First-principles data

Zr2Cu4GaAl (P-3m1) by r²SCAN -> energy above the convex hull 28 meV atom⁻¹, cohesion energy 4.55 eV/atom, electronic density of states at the Fermi level N(EF) 0.38 per eV per atom, bare Sommerfeld coefficient 7.20 mJ/(mol K²), density 7.29 g/cm³
Ni2IrS4 (Imma) by r²SCAN -> energy above the convex hull 6 meV atom⁻¹, cohesion energy 4.53 eV/atom, electronic density of states at the Fermi level N(EF) 0.60 per eV per atom, bare Sommerfeld coefficient 9.87 mJ/(mol K²), density 6.58 g/cm³, energy of formation including the spin-orbit interaction -0.496 eV/atom
Ba2Pd4In3Sb (P-4m2) by r²SCAN -> energy above the convex hull 79 meV atom⁻¹, cohesion energy 3.74 eV/atom, electronic density of states at the Fermi level N(EF) 0.42 per eV per atom, bare Sommerfeld coefficient 10.0 mJ/(mol K²), density 7.84 g/cm³, energy of formation including the spin-orbit interaction -0.721 eV/atom
MgIrAuZn (Pmmm) by r²SCAN -> energy above the convex hull 49 meV atom⁻¹, cohesion energy 3.81 eV/atom, electronic density of states at the Fermi level N(EF) 0.24 per eV per atom, bare Sommerfeld coefficient 2.32 mJ/(mol K²), density 13.26 g/cm³, energy of formation including the spin-orbit interaction -0.379 eV/atom
Sc3As (Cmcm) by r²SCAN -> energy above the convex hull 1 meV atom⁻¹, cohesion energy 4.57 eV/atom, electronic density of states at the Fermi level N(EF) 0.75 per eV per atom, bare Sommerfeld coefficient 7.12 mJ/(mol K²), density 4.04 g/cm³
Zr4Sb3 (I-43d) by r²SCAN -> energy above the convex hull 41 meV atom⁻¹, cohesion energy 5.13 eV/atom, electronic density of states at the Fermi level N(EF) 0.72 per eV per atom, bare Sommerfeld coefficient 11.90 mJ/(mol K²), density 7.52 g/cm³, energy of formation including the spin-orbit interaction -0.788 eV/atom
Sc3Hf4Zr (Pmm2) by r²SCAN -> energy above the convex hull 55 meV atom⁻¹, cohesion energy 5.36 eV/atom, electronic density of states at the Fermi level N(EF) 0.86 per eV per atom, bare Sommerfeld coefficient 16.16 mJ/(mol K²), density 8.56 g/cm³, energy of formation including the spin-orbit interaction 0.042 eV/atom
V2PdPt5 (Pbam) by r²SCAN -> energy above the convex hull 7 meV atom⁻¹, cohesion energy 5.72 eV/atom, electronic density of states at the Fermi level N(EF) 0.91 per eV per atom, bare Sommerfeld coefficient 17.28 mJ/(mol K²), density 16.64 g/cm³, energy of formation including the spin-orbit interaction -0.477 eV/atom
Pd8Al2Sn (C2/m) by r²SCAN -> energy above the convex hull 34 meV atom⁻¹, cohesion energy 4.54 eV/atom, electronic density of states at the Fermi level N(EF) 0.38 per eV per atom, bare Sommerfeld coefficient 9.9 mJ/(mol K²), density 10.2 g/cm³, energy of formation including the spin-orbit interaction -0.608 eV/atom
La3Pd2CuAl3 (P-62m) by r²SCAN -> energy above the convex hull 0.0 meV atom⁻¹, cohesion energy 4.55 eV/atom, electronic density of states at the Fermi level N(EF) 0.54 per eV per atom, bare Sommerfeld coefficient 11.52 mJ/(mol K²), density 6.54 g/cm³
Ir2AuSi4 (R-3m) by r²SCAN -> energy above the convex hull 130 meV atom⁻¹, cohesion energy 5.57 eV/atom, electronic density of states at the Fermi level N(EF) 0.34 per eV per atom, bare Sommerfeld coefficient 5.60 mJ/(mol K²), density 10.25 g/cm³, energy of formation including the spin-orbit interaction -0.378 eV/atom
WCoRu (Ima2) by r²SCAN -> energy above the convex hull 119 meV atom⁻¹, cohesion energy 6.23 eV/atom, electronic density of states at the Fermi level N(EF) 0.81 per eV per atom, bare Sommerfeld coefficient 5.70 mJ/(mol K²), density 14.37 g/cm³, energy of formation including the spin-orbit interaction 0.104 eV/atom
NbBe3 (R-3m) by r²SCAN -> energy above the convex hull 0.0 meV atom⁻¹, cohesion energy 4.72 eV/atom, electronic density of states at the Fermi level N(EF) 0.29 per eV per atom, bare Sommerfeld coefficient 2.76 mJ/(mol K²), density 4.74 g/cm³ [experimental value: density 4.726 g/cm³ (X-ray density)]
HfW2Fe9 (R-3m) by r²SCAN -> energy above the convex hull 139 meV atom⁻¹, cohesion energy 5.28 eV/atom, electronic density of states at the Fermi level N(EF) 0.57 per eV per atom, bare Sommerfeld coefficient 16.0 mJ/(mol K²), density 11.06 g/cm³, energy of formation including the spin-orbit interaction 0.075 eV/atom
Ni2RhSe2 (P-1) by r²SCAN -> energy above the convex hull 142 meV atom⁻¹, cohesion energy 4.16 eV/atom, electronic density of states at the Fermi level N(EF) 0.49 per eV per atom, bare Sommerfeld coefficient 5.80 mJ/(mol K²), density 8.40 g/cm³
Nb2V4Ga3N3 (C2/c) by r²SCAN -> energy above the convex hull 47 meV atom⁻¹, cohesion energy 5.38 eV/atom, electronic density of states at the Fermi level N(EF) 0.43 per eV per atom, bare Sommerfeld coefficient 12.0 mJ/(mol K²), density 7.26 g/cm³
Sc5Ga2Bi2 (Cmce) by r²SCAN -> energy above the convex hull 0.0 meV atom⁻¹, cohesion energy 4.15 eV/atom, electronic density of states at the Fermi level N(EF) 0.35 per eV per atom, bare Sommerfeld coefficient 7.56 mJ/(mol K²), density 6.28 g/cm³, energy of formation including the spin-orbit interaction -0.756 eV/atom
InIr4Te8 (F-43m) by r²SCAN+rVV10 -> energy above the convex hull 80 meV atom⁻¹, cohesion energy 4.35 eV/atom, electronic density of states at the Fermi level N(EF) 0.83 per eV per atom, bare Sommerfeld coefficient 25.3 mJ/(mol K²), density 8.72 g/cm³, energy of formation including the spin-orbit interaction -0.270 eV/atom
Mn2Fe3 (P4/mmm) by r²SCAN -> energy above the convex hull 123 meV atom⁻¹, cohesion energy 3.97 eV/atom, electronic density of states at the Fermi level N(EF) 0.52 per eV per atom, bare Sommerfeld coefficient 6.15 mJ/(mol K²), density 7.20 g/cm³
NiH (Fm-3m) by r²SCAN -> energy above the convex hull 6 meV atom⁻¹, cohesion energy 3.50 eV/atom, electronic density of states at the Fermi level N(EF) 0.37 per eV per atom, bare Sommerfeld coefficient 1.74 mJ/(mol K²), density 7.96 g/cm³
Sc9InAl2 (P4/mmm) by r²SCAN -> energy above the convex hull 30 meV atom⁻¹, cohesion energy 4.11 eV/atom, electronic density of states at the Fermi level N(EF) 0.69 per eV per atom, bare Sommerfeld coefficient 19.6 mJ/(mol K²), density 3.55 g/cm³
LaYMn2Si4 (Pm) by r²SCAN -> energy above the convex hull 28 meV atom⁻¹, cohesion energy 4.78 eV/atom, electronic density of states at the Fermi level N(EF) 0.43 per eV per atom, bare Sommerfeld coefficient 8.08 mJ/(mol K²), density 5.06 g/cm³
Pd5SnTe (P4/mmm) by r²SCAN -> energy above the convex hull 38 meV atom⁻¹, cohesion energy 4.11 eV/atom, electronic density of states at the Fermi level N(EF) 0.63 per eV per atom, bare Sommerfeld coefficient 10.36 mJ/(mol K²), density 10.45 g/cm³, energy of formation including the spin-orbit interaction -0.385 eV/atom
Mn5Pd6Au (Immm) by r²SCAN -> energy above the convex hull 0.0 meV atom⁻¹, cohesion energy 4.20 eV/atom, electronic density of states at the Fermi level N(EF) 0.18 per eV per atom, bare Sommerfeld coefficient 5.2 mJ/(mol K²), density 10.24 g/cm³, energy of formation including the spin-orbit interaction -0.514 eV/atom
Zr9Re4P (P63/mmc) by r²SCAN -> energy above the convex hull 20 meV atom⁻¹, cohesion energy 6.51 eV/atom, electronic density of states at the Fermi level N(EF) 0.92 per eV per atom, bare Sommerfeld coefficient 30.2 mJ/(mol K²), density 9.51 g/cm³, energy of formation including the spin-orbit interaction -0.451 eV/atom
Pd6InSb (P4/mmm) by r²SCAN -> energy above the convex hull 4 meV atom⁻¹, cohesion energy 4.15 eV/atom, electronic density of states at the Fermi level N(EF) 0.16 per eV per atom, bare Sommerfeld coefficient 3.04 mJ/(mol K²), density 11.3 g/cm³, energy of formation including the spin-orbit interaction -0.456 eV/atom
W2RuB2 (Immm) by r²SCAN -> energy above the convex hull 18 meV atom⁻¹, cohesion energy 7.23 eV/atom, electronic density of states at the Fermi level N(EF) 0.36 per eV per atom, bare Sommerfeld coefficient 4.25 mJ/(mol K²), density 14.62 g/cm³, energy of formation including the spin-orbit interaction -0.288 eV/atom
Hf5CN4 (I4/m) by r²SCAN -> energy above the convex hull 11 meV atom⁻¹, cohesion energy 7.62 eV/atom, electronic density of states at the Fermi level N(EF) 0.28 per eV per atom, bare Sommerfeld coefficient 6.6 mJ/(mol K²), density 13.55 g/cm³, energy of formation including the spin-orbit interaction -1.762 eV/atom
Ba3Zn4Al4 (I-43m) by r²SCAN -> energy above the convex hull 52 meV atom⁻¹, cohesion energy 2.63 eV/atom, electronic density of states at the Fermi level N(EF) 0.52 per eV per atom, bare Sommerfeld coefficient 13.4 mJ/(mol K²), density 4.68 g/cm³
Cr3Mn2N (P41) by r²SCAN -> energy above the convex hull 141 meV atom⁻¹, cohesion energy 3.76 eV/atom, electronic density of states at the Fermi level N(EF) 0.34 per eV per atom, bare Sommerfeld coefficient 4.80 mJ/(mol K²), density 6.44 g/cm³
Cr2NiRh5 (I4/mmm) by r²SCAN -> energy above the convex hull 31 meV atom⁻¹, cohesion energy 4.96 eV/atom, electronic density of states at the Fermi level N(EF) 1.10 per eV per atom, bare Sommerfeld coefficient 20.64 mJ/(mol K²), density 10.6 g/cm³
Ca6AgGa2 (P42/mnm) by r²SCAN -> energy above the convex hull 45 meV atom⁻¹, cohesion energy 2.65 eV/atom, electronic density of states at the Fermi level N(EF) 0.33 per eV per atom, bare Sommerfeld coefficient 6.93 mJ/(mol K²), density 3.06 g/cm³